r2SCAN meta-GGA gives NiAs-type chromium monoantimonide a unit cell volume (Z = 2) of 83.52 Å³.
PET-OMAD-S+D3(BJ) (machine-learned potential) gives monoclinic Hg2Zn3Se3Te2 (space group Cm) a unit cell volume (20 atoms) of 519.3 Å³.
PBE+U gives tetragonal Gd2FeRh5C2 (space group P4/mbm) a unit cell volume of 285.8 Å³ and a number of formula units Z of 2.
r2SCAN meta-GGA predicts that tetragonal YPd2Pt (space group P42/mmc) has a unit cell volume (Z = 2) of 137.5 Å³ and a volume per atom of 17.19 Å³.
r2SCAN+rVV10 predicts that monoclinic Ba4AsPCl2 (space group P2/m) has a cell volume of 282.7 Å³, a number of formula units Z of 1 and a volume per atom of 35.34 Å³.
PBE+D3(BJ) predicts that orthorhombic LuLaTe6 (space group Amm2) has a unit-cell volume (Z = 2) of 475.5 Å³ and a volume per atom of 29.72 Å³.
r2SCAN+rVV10 predicts that tetragonal AgBI4 (space group I-4) has a unit-cell volume (12 atoms) of 418.3 Å³.
rev-vdW-DF2 predicts that ZnIn2Se4 (space group R3m) has a unit cell volume (hexagonal axes, Z = 3) of 561.0 Å³.
r2SCAN+U predicts that triclinic BaV6O16 (space group P-1) has a volume of the conventional unit cell of 674.8 Å³, a number of atoms in the cell of 46 and a volume per atom of 14.67 Å³.
r2SCAN meta-GGA gives orthorhombic CaPd6In6 (space group Immm) a volume of the unit cell of 497.6 Å³, a number of atoms in the cell of 26 and a volume per atom of 19.14 Å³.
r2SCAN meta-GGA predicts that cubic Li15Au4 (space group I-43d) has a conventional cell volume of 1246 Å³ and a number of formula units Z of 4.
GGA-PBEsol predicts that monoclinic InGa3AsSb3 (space group Cm) has a cell volume V (16 atoms) of 456.4 Å³.